DFT results

r²SCAN run on antiperovskite Pr3InN finished: formation energy of the most stable exchange antisite pair = 5.10 eV
r²SCAN run on SrPdSnSe2S2 (P4/nbm), elements: metals finished: formation energy of the most stable exchange antisite pair = 1.68 eV
r²SCAN+rVV10 run on Mg4PoSe3 (P-6m2), elements: metals finished: formation energy of the most stable exchange antisite pair = 7.00 eV
r²SCAN run on NbCoGe (F-43m), elements: metals finished: formation energy of the most stable exchange antisite pair = 5.15 eV
r²SCAN run on YRuSi2 (Cmcm), elements: metals finished: formation energy of the most stable exchange antisite pair = 1.75 eV
r²SCAN run on ScCo2Sb (Fm-3m), elements: metals finished: formation energy of the most stable exchange antisite pair = 3.07 eV
r²SCAN run on ZrMoN2 (Pnma) finished: formation energy of the most stable exchange antisite pair = 2.32 eV
r²SCAN run on NaInTe2 (I4/mcm) finished: formation energy of the most stable exchange antisite pair = 1.85 eV